At the DFT (r2SCAN) level, TmPS [No. 62] shows an electron band mass of 0.26 m_e.

At the r²SCAN+SOC level, RbCd4P2As [P4/mmm] shows an electron band mass of 0.10 m_e.

At the DFT (PBEsol) level, AgSeO3 [No. 11] (remark: doubtful) shows an electron band mass of 2.67 m_e.

According to HSE06+D3(BJ), C2H6Zn [No. 14] (at 0.5 gigapascals) has an electron band mass of 1.03 m_e.

At the r²SCAN+U level, CdSnVF6 [P-31c] shows an electron band mass of 0.72 m_e.

At the r²SCAN+rVV10 level, Ra3Zr2S7 [No. 139] shows an electron band mass of 0.30 m_e.

At the r²SCAN+U level, Cs2Ni3PdF12 [No. 166] shows an electron band mass of 7.70 m_e.

At the r²SCAN+rVV10 level, Li2SeO3 [No. 2] shows an electron band mass of 1.30 m_e.